Within r2SCAN+rVV10, a defect chalcopyrite ZnAl2Te4(100)/orthorhombic BaMgF4(010) junction is found to have a separation work of 0.140 J m-2, a minimum distance across the interface d_min of 3.23 Å and an interfacial dipole shift of -0.0847 eV. Interstitial As in beta-Si3N4 (space group P63/m) was studied in r2SCAN with HSE06 band edges (remark: further charges may be stable), where its E_ZPL (electron capture, initial charge +1) equals 2.91 eV and its avg. phonon energy (e⁻ capture at q = +1) equals 67 meV. Within HSE06, W2Mo2Ge3Si5 (space group P4mm) is found to have a formation energy of -0.29 eV per atom. Conduction electrons in ordered SrTe0.8S0.2 (space group I4/mmm) was studied in HSE06 + spin-orbit coupling, where its Seebeck coefficient α for a doping density of 1e+18/cm³ at 300 K equals -459 uV/K, its Seebeck coefficient α for a doping density of 1e+19/cm³ at 300 K equals -270 uV/K, its Seebeck coefficient α for a doping density of 1e+20/cm³ at 300 K equals -110 uV/K and its Seebeck coefficient α for a doping density of 1e+21/cm³ at 300 K equals -28 uV/K. Hf as a dilute alloying solute in TlEuS2 (space group R-3m) was studied in r2SCAN+rVV10 (remark: it replaces Eu; with a chemical potential of -5.21 eV for the replaced atom), where its solution energy relative to the elemental solute equals -6.32 eV. Within r2SCAN+U+rVV10, CsPb2NiCl8 (space group P-1) is found to have a Ni spin moment magnitude (with SOC) of 1.39 μB and a total spin magnetic moment with spin-orbit coupling of 1.03 μB per formula unit. SrMgZn11 (space group C2/m) was studied in r²SCAN, where its interband contribution to ε2 at 3 eV equals 10 and its interband contribution to ε2 at 5 eV equals 2.9. Within r²SCAN, LaAu3Zn9 (space group C2/m) is found to have a volume of 16.9 Å^3/atom.